Computed values

Q: What does r2SCAN+rVV10 give for Ti2Te3 (R-3)?
A: The net spin magnetic moment including spin–orbit interaction is 0.86 μB per formula unit.

Q: What does r2SCAN+rVV10 give for CsPtGa (No. 67)?
A: The net spin magnetic moment including spin–orbit interaction is 0.18 μB per formula unit.

Task: estimate the r2SCAN result for Ba12Pt2Au5 (No. 12).
Answer: net spin magnetic moment including spin–orbit interaction 0.54 μB per formula unit

Q: What does r2SCAN+rVV10 give for Y6IrTe5 (No. 12)?
A: The net spin magnetic moment including spin–orbit interaction is 0.27 μB per formula unit.

Task: estimate the r2SCAN result for Pa2IrS6 (No. 14).
Answer: net spin magnetic moment including spin–orbit interaction 0.79 μB per formula unit

Task: estimate the r2SCAN result for V6AlSb (No. 38).
Answer: net spin magnetic moment including spin–orbit interaction 0.83 μB per formula unit

Q: What does r2SCAN give for V15Au (No. 47)?
A: The net spin magnetic moment including spin–orbit interaction is 0.13 μB per formula unit.

Task: estimate the r2SCAN+rVV10 result for FrMn5Te8 (No. 12).
Answer: net spin magnetic moment including spin–orbit interaction 20.14 μB per formula unit

Q: What does r2SCAN+rVV10 give for Cs8At3Cl4 (No. 12)?
A: The net spin magnetic moment including spin–orbit interaction is 0.93 μB per formula unit.

Task: estimate the r2SCAN+rVV10 result for Ti9Te16 (No. 10).
Answer: net spin magnetic moment including spin–orbit interaction 1.44 μB per formula unit

Task: estimate the r2SCAN result for Sc12Cu5Bi (No. 71).
Answer: net spin magnetic moment including spin–orbit interaction 1.07 μB per formula unit